| Compound | Space group | Functional | Result |
|---|---|---|---|
| Sr6FeRh3O12 (strontium iron rhodium oxide) | R32, #155 | r²SCAN+U | unit cell volume (hexagonal axes) 881.1 Å³; number of atoms in the cell 66; volume per atom 13.35 Å³ |
| BaScGeF | P4/nmm, #129 | PET-MAD-S 1.6 (machine-learned potential) | unit cell volume (8 atoms) 205.0 Å³; volume per atom 25.62 Å³ |
| Rb4OBr2 | I4/mmm, #139 | LDA | unit cell volume 464.6 Å³; number of atoms in the cell 14 |
| D022-TiGa3 | I4/mmm, #139 | r2SCAN | unit cell volume (8 atoms) 123.5 Å³ |
| WI4F2 | C2/m, #12 | r²SCAN+rVV10 | unit cell volume (14 atoms) 419.9 Å³; volume per atom 29.99 Å³ |
| Li2MnNiO3 (lithium manganese nickel oxide) | P212121, #19 | PBE+U | unit cell volume (28 atoms) 302.7 Å³ |
| AgPb2BiSe4 (silver lead bismuth selenide) | Cmmm, #65 | r²SCAN+rVV10 | unit cell volume 429.0 Å³; number of formula units Z 2 |
| YFeAsN | Cmcm, #63 | r2SCAN | unit cell volume 254.9 Å³; number of formula units Z 4 |